Simulation summary

Ca2 Cr1 P3 Pt7 in I-4m2 | r²SCAN | net magnetic moment: 0.00 μB per formula unit
Al1 Lu1 O3 in Pnma | r2SCAN+D4 | magnetic moment: 0.00 μB per formula unit
TiFe14Al in Cmmm | r²SCAN | total magnetic moment: 33.85 μB/formula unit
As1 Pd1 V1 in P4/nmm | r²SCAN | total spin moment: 2.00 μB per formula unit
Co4 Fe1 Ni12 Pt1 in P-1 | GGA-PBEsol (remark: another spin order may be lower) | magnetic moment: 17.49 μB/formula unit
Ni1 O6 Ta2 in P42/mnm | BEEF-vdW (remark: in its own antiferromagnetic order) | total spin moment per formula unit: 0.00 μB
Ba2 Ni2 S1 in P63/mmc | r²SCAN | total magnetic moment: 0.00 μB per formula unit
Cu2 O5 W1 in C2/m | HSE | net magnetic moment per f.u.: 0.00 μB
Be2 Os1 in P63/mmc | GGA-PBE | magnetic moment: 0.00 μB/formula unit
Ru1 V6 W1 in I4/mmm | r²SCAN | total magnetic moment: 0.00 μB per formula unit
S4 Ti1 V1 in P-3m1 | LAK (remark: another spin order may be lower) | net magnetic moment per f.u.: 0.97 μB
Cr2 N5 Nb2 Ta1 in Imm2 | optB88-vdW (remark: another spin order may be lower) | magnetic moment: 4.55 μB/formula unit
C7 Y1 in C2/m | r2SCAN+D4 | total spin moment: 0.00 μB per formula unit
Ga7 Ge1 Na2 in P-4m2 | r2SCAN+rVV10 | magnetic moment: 0.00 μB/formula unit
Br5 Ce1 Y1 in P21/m | r2SCAN+rVV10 | magnetic moment per formula unit: 2.00 μB
AuBO3 in P63/mmc | r2SCAN+rVV10 | net magnetic moment: 0.00 μB per formula unit
Ge2 O5 Zn1 in Cmcm | HSE | magnetic moment per formula unit: 0.00 μB
Gd4 H4 N1 in P-3m1 | r²SCAN | total spin moment: 0.00 μB per formula unit
warwickite-type CoFeO(BO3) | r2SCAN+U | magnetic moment: 2.00 μB per formula unit
Co1 Hf1 Si2 Zr1 in I-4m2 | LDA (remark: another spin order may be lower) | total magnetic moment: 0.79 μB per formula unit
Mn2 Nb1 Te4 in C2/m | GGA-PBEsol (remark: another spin order may be lower) | magnetic moment per formula unit: 6.75 μB
Fe6 Ge2 Li1 Si2 in R3m | PW91 (remark: another spin order may be lower) | magnetic moment: 8.94 μB per formula unit
Al1 B1 Cs2 O8 Ti2 in I-42d | r²SCAN | magnetic moment per formula unit: 0.00 μB
K6Ni5Mn6O23 in P1 | r2SCAN+U (remark: the magnetic order is undecided) | net magnetic moment: 0.00 μB/formula unit